Computed values

LaNi2Si2 (space group I4/mmm); PBE; volume: 16.4 Å³ per atom
Mg4H(BH4)7 (space group C2); r²SCAN; volume: 15.0 Å³ per atom